Task: estimate the RPBE result for tetragonal Pd6FeMn (space group P4/mmm, #123).
Answer: cell volume V 122.4 Å³ and number of formula units Z 1

Q: What does PBEsol+U give for cubic PbHgDy (space group F-43m, #216)?
A: The cell volume V is 343.4 Å³, the number of atoms in the cell is 12 and the volume per atom is 28.62 Å³.

Task: estimate the LDA result for Sn2S3Te (space group C2/m).
Answer: conventional cell volume 595.4 Å³, number of formula units Z 4 and volume per atom 24.81 Å³

Task: estimate the PET-MAD (a learned potential that was trained on r²SCAN), at its own relaxed structure and not DFT's result for phase II cesium nitrate.
Answer: unit cell volume (45 atoms) 796.5 Å³

Q: What does r²SCAN give for orthorhombic GaPdCl5 (space group Pnna, #52)?
A: The unit cell volume is 772.2 Å³ and the number of formula units Z is 4.

Task: estimate the HSE06 result for BaNb5O8 (space group P4/m).
Answer: volume of the unit cell 178.3 Å³ and number of formula units Z 1

Task: estimate the PET-OMAD-S (machine-learned potential) result for monoclinic Hg2SSe (space group Cm, #8).
Answer: unit-cell volume 432.1 Å³ and number of atoms in the cell 16

Q: What does PET-OMAD-S (machine-learned potential) give for trigonal ZrMg2N2 (space group P-3m1, #164)?
A: The unit cell volume (Z = 1) is 67.44 Å³.

Task: estimate the r²SCAN result for tetragonal BiNb5 (space group P4_2/mmc, #131).
Answer: unit cell volume 455.8 Å³, number of formula units Z 4 and volume per atom 18.99 Å³

Q: What does PET-MAD-S 1.6 (machine-learned potential) give for monoclinic Sn2Au4SrBa3 (space group C2, #5)?
A: The unit cell volume is 593.4 Å³ and the number of atoms in the cell is 20.

Q: What does r²SCAN give for NaCu3F8 (space group P-1)?
A: The unit-cell volume (12 atoms) is 138.7 Å³.

Q: What does r²SCAN give for NbVSi (space group I4/mmm)?
A: The conventional cell volume is 176.5 Å³ and the number of atoms in the cell is 12.

Q: What does rigid-ion Morse (force field) give for trigonal Zn3CaO4 (space group P3m1, #156)?
A: The unit cell volume (16 atoms) is 210.9 Å³ and the volume per atom is 13.18 Å³.

Q: What does MACE-MPA-0 (machine-learned potential) give for orthorhombic GaIn3As3Sb (space group Amm2, #38)?
A: The volume of the conventional unit cell is 475.9 Å³ and the number of atoms in the cell is 16.

Q: What does r²SCAN+rVV10 give for cubic MoTi (space group Pm-3m, #221)?
A: The unit cell volume is 31.10 Å³, the number of formula units Z is 1 and the volume per atom is 15.55 Å³.

Q: What does PET-OMAD-S (machine-learned potential) give for fluorite-type tin dioxide?
A: The cell volume V (Z = 4) is 131.4 Å³ and the volume per atom is 10.95 Å³.

Q: What does LDA give for cubic AlLu3N (space group Pm-3m, #221)?
A: The conventional cell volume (Z = 1) is 93.01 Å³ and the volume per atom is 18.60 Å³.

Task: estimate the r²SCAN+U result for monoclinic RbNiC2O6 (space group C2/c, #15).
Answer: cell volume 503.6 Å³ and number of atoms in the cell 40

Q: What does r²SCAN give for monoclinic AuSbTe (space group C2/c, #15) (remark: doubtful: two programs disagree under PBEsol)?
A: The unit-cell volume is 682.3 Å³ and the number of formula units Z is 8.

Task: estimate the SevenNet-0 (machine-learned potential) result for cubic GeCo (space group Pm-3m, #221).
Answer: cell volume (Z = 1) 24.78 Å³

Task: estimate the PET-MAD-S 1.6 (machine-learned potential) result for trigonal VTaN (space group P3m1, #156).
Answer: unit-cell volume 35.59 Å³ and number of atoms in the cell 3

Task: estimate the r²SCAN+rVV10 result for monoclinic PuAg2K2Te4 (space group C2/m, #12).
Answer: unit cell volume (Z = 2) 565.4 Å³ and volume per atom 31.41 Å³

Q: What does r²SCAN give for tetragonal IrRu (space group P4/nmm, #129)?
A: The volume of the conventional unit cell is 55.44 Å³ and the number of atoms in the cell is 4.

Q: What does r²SCAN give for rhombohedral Ga2Hf5C3 (space group R-3m, #166)?
A: The conventional cell volume (hexagonal axes, 30 atoms) is 464.7 Å³ and the volume per atom is 15.49 Å³.

Task: estimate the LDA result for tetragonal Ag3Sc2 (space group I4/mmm, #139).
Answer: unit cell volume (10 atoms) 177.4 Å³ and volume per atom 17.74 Å³

Q: What does r²SCAN give for KTaO3 (space group Pm-3m)?
A: The conventional cell volume (5 atoms) is 63.81 Å³ and the volume per atom is 12.76 Å³.

Q: What does r²SCAN give for hexagonal diamond Si (space group P63/mmc)?
A: The unit-cell volume (4 atoms) is 80.47 Å³.

Q: What does PET-OMat-S (machine-learned potential) give for rhombohedral Ni2CoRu (space group R-3m, #166)?
A: The unit cell volume (hexagonal axes, 12 atoms) is 141.2 Å³ and the volume per atom is 11.77 Å³.

Task: estimate the PET-OMAD-S (machine-learned potential) result for rhombohedral Pb2STe (space group R-3m, #166).
Answer: volume of the unit cell (hexagonal axes) 353.1 Å³ and number of formula units Z 3

Task: estimate the MACE-MPA-0 (machine-learned potential) result for tetragonal CuFeTi2 (space group P4/mmm, #123).
Answer: volume of the conventional unit cell (4 atoms) 54.53 Å³

Task: estimate the PBE result for hexagonal H4NF (space group P6_3mc, #186).
Answer: unit cell volume (Z = 2) 123.4 Å³

Task: estimate the r²SCAN+D3(BJ)-ATM result for MgLa2Zn (space group Fm-3m).
Answer: conventional cell volume (16 atoms) 450.7 Å³